Computed values

1. Ba3TaNb4O15 (P4/mbm, tetragonal): r2SCAN ω_p 1.98 eV, root-mean-square Fermi velocity 4.89 ×10⁵ m/s, λ × ρ_0 63.1 ×10⁻¹⁶ Ω m², ω_p,min 0.79 eV, maximum Drude plasma frequency 3.25 eV, figure of merit ρλ along the optimal transport axis 24.6 ×10⁻¹⁶ Ω m²
2. TiCoP (Pnma, orthorhombic), (010) slab, thickness t = 7.0 Å: LDA DOS near E_F (about ±0.2 eV) 0.921 states/eV per atom
3. CuSbS3 (R-3, rhombohedral), point defect Sb(Cu): HSE06 (remark: further charges may be stable) charge-state transition level (2+/+) referenced to the VBM 0.83 eV, charge-state transition level (2+/+) under the CBM 0.04 eV, charge-state transition level (+/0) referenced to the VBM 0.87 eV, charge-state transition level (+/0) under the CBM 0.00 eV
4. FrHBr2 (C2/c): r2SCAN+rVV10 convex hull distance ΔE_hull 16 meV per atom, mass density 4.05 g/cc, ΔH_f (incl. SOC) -1.110 eV per atom